Simulation summary

At the HSE level, tetragonal K2TlInTe4 [I-42m] shows a computed least direct gap of 1.36 eV, a computed band gap with spin-orbit coupling of 0.91 eV and a computed least direct gap with spin-orbit coupling of 1.35 eV. According to GGA-PBEsol, TaNbC [Cm] has a bulk modulus of 271 GPa.